r²SCAN+U run on γ-LiFeO2 (I41/amd) finished: volume of the unit cell = 143.2 Å³, number of atoms in the cell = 16
r²SCAN run on LuYIn6 (No. 123) finished: conventional cell volume (Z = 1) = 193.7 Å³
r²SCAN run on Ti3WIr2 (P4/mmm) finished: volume of the conventional unit cell = 90.96 Å³, number of atoms in the cell = 6
GGA-PBE run on BaSrZr2S6 (No. 187) finished: cell volume V = 255.8 Å³, number of formula units Z = 1
B3LYP run on Ca7CuZn24O32 (P1) finished: conventional cell volume (Z = 1) = 854.4 Å³
SevenNet-l3i5 (machine-learned potential) run on Sn2TeS (P4/mmm) finished: cell volume = 115.3 Å³, number of formula units Z = 1, volume per atom = 28.82 Å³
HSE run on Na2Pt3Se4 (No. 69) finished: cell volume = 854.9 Å³, number of atoms in the cell = 36
SevenNet-l3i5+D3(BJ) (machine-learned potential) run on Y2LuScO6 (No. 14) finished: unit-cell volume = 257.2 Å³, number of atoms in the cell = 20
r²SCAN run on CaPt2O6 (No. 162) finished: volume of the unit cell = 116.2 Å³, number of atoms in the cell = 9
r²SCAN run on BeHgZn2S4 (No. 160) finished: unit cell volume (hexagonal axes, Z = 3) = 472.2 Å³
r²SCAN run on NbMnAl (No. 194) (remark: doubtful) finished: unit cell volume = 94.10 Å³, number of formula units Z = 2
GGA-PBEsol run on MnCu4ZnIn2 (P4/mmm) finished: volume of the conventional unit cell (8 atoms) = 113.7 Å³
HSE run on Ag2Hf3O7 (P63) finished: volume of the conventional unit cell (24 atoms) = 307.7 Å³
r²SCAN run on PtNi8 (No. 139) finished: unit-cell volume (18 atoms) = 200.9 Å³, volume per atom = 11.16 Å³
r²SCAN run on La3O4Br (No. 38) finished: cell volume V = 333.0 Å³, number of atoms in the cell = 16, volume per atom = 20.81 Å³
MACE-MPA-0 (machine-learned potential) run on Nb7Ru (Im-3m) finished: unit cell volume = 279.7 Å³, number of atoms in the cell = 16
rev-vdW-DF2 run on Hf2TiSe3Te3 (No. 156) finished: cell volume = 236.8 Å³, number of formula units Z = 1
HSE run on ZrVP (No. 139) finished: unit-cell volume = 182.4 Å³, number of atoms in the cell = 12
r²SCAN run on AuPt2Zn (I-4m2) finished: cell volume (8 atoms) = 123.6 Å³
WC run on ordered Cd0.25Hg0.75Se0.75Te0.25 (No. 160) finished: unit-cell volume (hexagonal axes) = 725.0 Å³, number of atoms in the cell = 24
rev-vdW-DF2 run on magnesium telluride (No. 164) finished: unit cell volume (Z = 2) = 132.6 Å³
GGA-PBEsol run on InGaAlAs3 (No. 44) finished: unit cell volume (12 atoms) = 294.2 Å³
r²SCAN+rVV10 run on KTiCl3 (P63/mmc) finished: unit-cell volume (Z = 2) = 246.1 Å³
r²SCAN run on Rb2Ba2UO6 (No. 12) finished: unit-cell volume = 490.4 Å³, number of formula units Z = 2
HSE06+D3 run on Al2TeSe4 (No. 12) finished: volume of the unit cell = 379.7 Å³, number of formula units Z = 2, volume per atom = 27.12 Å³
GGA-PBEsol run on Mg2ZnCdHf2O8 (No. 44) finished: volume of the conventional unit cell = 341.0 Å³, number of formula units Z = 2, volume per atom = 12.18 Å³
rVV10 run on HfZrSnSe6 (No. 149) finished: volume of the conventional unit cell = 238.8 Å³, number of formula units Z = 1
GGA-PBE run on MgZnAl4O8 (No. 216) finished: unit cell volume = 545.7 Å³, number of formula units Z = 4
r²SCAN run on K2LuInSe4 (No. 166) finished: unit cell volume (hexagonal axes) = 662.4 Å³, number of atoms in the cell = 24, volume per atom = 27.60 Å³
r²SCAN run on Nb3In (No. 10) finished: cell volume = 75.40 Å³, number of atoms in the cell = 4
GGA-PBE run on molybdenum (No. 229) finished: cell volume (2 atoms) = 31.58 Å³
GGA-PBEsol run on Co6InSb (No. 123) finished: unit cell volume = 99.00 Å³, number of atoms in the cell = 8, volume per atom = 12.38 Å³